## NaSrCd2GeBi [P21/m]
DFT-r2SCAN results
unit cell volume (12 atoms): 323.4 Å³
volume per atom: 26.95 Å³